DFT results

Within BLYP, rock salt niobium carbide in Fm-3m, cubic is found to have a density of states within about 0.2 eV of the Fermi level of 0.397 states/eV per atom and a mean Fermi velocity of 7.561 10⁵ m/s.

Within WC, AuCa4 in Pm-3m, cubic (on the lattice of Ca4Ni) is found to have a density of states within about 0.2 eV of the Fermi level of 1.008 states/eV per atom.

Ti3W2Ta4 in P-3m1, trigonal was studied in WC, where its density of states within about 0.2 eV of the Fermi level equals 1.464 states/eV per atom.

the AlCo3 (110) surface in Fm-3m, cubic (7.9 Å film) was studied in HISS (remark: doubtful: the cells may be in different spin or electronic states, so their differences needn't come from the stated change), where its density of states within about 0.2 eV of the Fermi level equals 0.160 states/eV per atom, its spin polarisation near the Fermi level equals 45.08 % and its largest spin moment on one atom equals 2.135 μB.

Within r2SCAN, YCo2P2 in I4/mmm is found to have a density of states within about 0.2 eV of the Fermi level of 0.314 states/eV per atom, a spin polarisation near the Fermi level of 4.88 %, a shear modulus (Hill average) of 111.2 GPa, a Young's modulus (Hill average) of 268.9 GPa, an elastic constant C11 of 317.1 GPa and an elastic constant C12 of 68.01 GPa.

ZnInSn in P4/nmm was studied in r2SCAN, where its density of states within about 0.2 eV of the Fermi level equals 0.385 states/eV per atom.

zirconium disilicide in I4/mmm, tetragonal was studied in WC, where its density of states within about 0.2 eV of the Fermi level equals 0.801 states/eV per atom, its mean Fermi velocity equals 4.693 10⁵ m/s and its energy relative to the Cmcm structure equals 276.9 meV/atom.

Within HISS, Ta4AuSiC2 in P-6m2 is found to have a density of states within about 0.2 eV of the Fermi level of 0.285 states/eV per atom.

diiron silicide in P-62m, hexagonal (at 1.5 GPa) was studied in PBEsol, where its density of states within about 0.2 eV of the Fermi level equals 0.826 states/eV per atom, its spin polarisation near the Fermi level equals -29.80 % and its largest spin moment on one atom equals 1.965 μB.

VIr2Zn in P4/mmm was studied in PBEsol, where its density of states within about 0.2 eV of the Fermi level equals 0.751 states/eV per atom, its mean Fermi velocity equals 5.016 10⁵ m/s, its shear modulus (Hill average) equals 103.0 GPa, its Young's modulus (Hill average) equals 272.0 GPa, its elastic constant C11 equals 430.6 GPa and its elastic constant C12 equals 128.8 GPa.

Within WC, D03 AlCu3 (+1.5% biaxial strain in the (110) plane, other dimensions held) is found to have a density of states within about 0.2 eV of the Fermi level of 0.272 states/eV per atom, a mean Fermi velocity of 11.66 10⁵ m/s, an energy relative to the unstrained cell of 7.154 meV/atom and a mean in-plane stress, positive in tension of 5.763 GPa.

Within MS2, Ni2Mo in Fd-3m, cubic is found to have a density of states within about 0.2 eV of the Fermi level of 0.889 states/eV per atom.

Co3Ir3Nb2 in P-6m2, hexagonal was studied in mTASK, where its density of states within about 0.2 eV of the Fermi level equals 0.821 states/eV per atom, its spin polarisation near the Fermi level equals -62.06 % and its largest spin moment on one atom equals 1.764 μB.

Within r2SCAN, the (110) surface of Hf3RuZn2 in P4/mmm (4.6 Å film) is found to have a density of states within about 0.2 eV of the Fermi level of 1.409 states/eV per atom.

Mn4FePtNi4 in P4mm (-0.8% biaxial strain in the (001) plane) was studied in HSE06, where its density of states within about 0.2 eV of the Fermi level equals 0.203 states/eV per atom, its spin polarisation near the Fermi level equals 14.39 %, its largest spin moment on one atom equals 4.062 μB, its energy relative to the unstrained cell equals 0.881 meV/atom and its mean in-plane stress, positive in tension equals -1.296 GPa.

Within rSCAN, Ga3ZnLa in I-4m2, tetragonal is found to have a density of states within about 0.2 eV of the Fermi level of 0.250 states/eV per atom.

Ti2Ni in I4/mcm (on the lattice of Hf2Ni) was studied in SCAN+rVV10, where its density of states within about 0.2 eV of the Fermi level equals 1.800 states/eV per atom.

GaZn2Cu in Pmm2, orthorhombic was studied in OFR2, where its density of states within about 0.2 eV of the Fermi level equals 0.226 states/eV per atom and its mean Fermi velocity equals 9.878 10⁵ m/s.

Cu2ZnO3 in Cmmm, orthorhombic was studied in HSE06, where its density of states within about 0.2 eV of the Fermi level equals 0.270 states/eV per atom.

Within N12, Ga2InPd2Sc in P-3m1, trigonal is found to have a density of states within about 0.2 eV of the Fermi level of 0.510 states/eV per atom.

Within HSE06, the Ni3Mn (0001) surface in P63/mmc, hexagonal (6.1 Å film) (remark: doubtful) is found to have a density of states within about 0.2 eV of the Fermi level of 0.184 states/eV per atom and a spin polarisation near the Fermi level of 10.40 %.

Within PBEsol, Ni6Ir in R-3m, rhombohedral is found to have a density of states within about 0.2 eV of the Fermi level of 1.766 states/eV per atom, a spin polarisation near the Fermi level of -55.69 % and a largest spin moment on one atom of 0.664 μB.

The (110) surface of Mn2FeSn in F-43m (6.3 Å film) was studied in HISS, where its density of states within about 0.2 eV of the Fermi level equals 0.327 states/eV per atom, its spin polarisation near the Fermi level equals -21.25 % and its largest spin moment on one atom equals 4.484 μB.

Within HSE06, AgTi2 in I4/mmm, tetragonal (+1.5% uniaxial strain along [100]) is found to have a density of states within about 0.2 eV of the Fermi level of 0.350 states/eV per atom and a mean Fermi velocity of 5.434 10⁵ m/s.